Task: estimate the r²SCAN+rVV10 result for a Pt(110)/VFeSb(110) stack.
Answer: minimum atom–atom distance between film and substrate 2.47 Å and interfacial dipole shift 1.09 eV

Task: estimate the r²SCAN+rVV10 result for a BaZnF4(010)/Cu2O(110) stack.
Answer: minimum atom–atom distance between film and substrate 1.93 Å

Q: What does r²SCAN+rVV10 give for Fm-3m La(100) on Pca21 Bi2MoO6(100)?
A: The minimum atom–atom distance between film and substrate is 2.22 Å and the interfacial dipole shift is -1.99 eV.

Task: estimate the r²SCAN+rVV10 result for a NbP(001)/YbPd(110) stack.
Answer: minimum atom–atom distance between film and substrate 2.69 Å

Q: What does r²SCAN+rVV10 give for Fm-3m YB12(110) on Fd-3m Ca2Nb2O7(110)?
A: The minimum atom–atom distance between film and substrate is 1.45 Å and the interfacial dipole shift is -0.31 eV.

Q: What does r²SCAN+rVV10 give for an AuSn4(110)/BeTe(110) stack?
A: The minimum atom–atom distance between film and substrate is 2.36 Å and the interfacial dipole shift is -0.203 eV.

Q: What does r²SCAN+rVV10 give for a Ni2Si(001)/NbAs(001) stack?
A: The minimum atom–atom distance between film and substrate is 2.26 Å.

Q: What does r²SCAN+rVV10 give for P41212 SiO2(100) on Cmcm Al2TiO5(010)?
A: The minimum atom–atom distance between film and substrate is 1.63 Å.

Task: estimate the r²SCAN+rVV10 result for Fm-3m ScS(100) on P63/mmc MoTe2(0001).
Answer: minimum atom–atom distance between film and substrate 3.25 Å and interfacial dipole shift -1.33 eV

Task: estimate the r²SCAN+rVV10 result for a Tm(0001)/cubic GaN(110) stack.
Answer: minimum atom–atom distance between film and substrate 2.12 Å and interfacial dipole shift -1.37 eV

Q: What does r²SCAN+rVV10 give for Im-3m Fe(100) on Pnma CaSnO3(010)?
A: The minimum atom–atom distance between film and substrate is 1.83 Å and the interfacial dipole shift is -0.593 eV.

Q: What does r²SCAN+rVV10 give for a ScAs(100)/InS(100) stack?
A: The minimum atom–atom distance between film and substrate is 2.68 Å and the interfacial dipole shift is -0.89 eV.

Task: estimate the r²SCAN+rVV10 result for a NiMnSb(110)/GaSb(110) stack.
Answer: minimum atom–atom distance between film and substrate 2.51 Å and interfacial dipole shift 0.15 eV

Task: estimate the r²SCAN+rVV10 result for a Mg(10-11)/BaSnF6(01-12) stack.
Answer: minimum atom–atom distance between film and substrate 1.98 Å and interfacial dipole shift 0.304 eV

Task: estimate the r²SCAN+rVV10 result for I4/mcm Mo5Si3(110) on Fm-3m BaS(100).
Answer: minimum atom–atom distance between film and substrate 2.57 Å and interfacial dipole shift 2.44 eV

Q: What does r²SCAN+rVV10 give for I-42d SiO2(100) on Pm-3m CsPbBr3(110)?
A: The minimum atom–atom distance between film and substrate is 2.24 Å.